DFT results

1. Ga10La2Ni [No. 139]: r²SCAN+rVV10, quasi-harmonic to first order r2SCAN-calculated mean Grüneisen constant at 300 K 1.64, thermal pressure coefficient αK_T at 300 K calculated with r²SCAN 3.49 MPa/K